[r²SCAN+rVV10] Mg₃In₄Te₉ (103̄) surface in C2: specific surface energy = 0.48 J m⁻²
[r²SCAN] TiTc₂Sb (311) surface in Fm3̄m: specific surface energy = 2.00 J m⁻²
[r²SCAN] ScTi₉N₉ (001) surface in P1̄, top layer a half-occupied layer of N, then 2 Ti: specific surface energy = 2.44 J m⁻²
[r²SCAN+rVV10] AgGa(CO₃)₂ (0001) surface in R3̄: specific surface energy = 0.64 J m⁻²
[SG4] YAuO (100) surface in P4/nmm, 5.7 Å film (remark: doubtful: it includes the strain energy of another functional's geometry): specific surface energy = 1.07 J m⁻²
[r²SCAN] Ag₃As₂O₇ (001) surface in Pnma: specific surface energy = 0.37 J m⁻²
[r²SCAN] Sc₃ON (011̄5) surface in R3̄: specific surface energy = 1.47 J m⁻²
[r²SCAN] MgCdZn₂S₄ (102) surface in I4̄2m, top layer MgCdZn₂S₄, then MgCdZn₂S₄: specific surface energy = 0.54 J m⁻²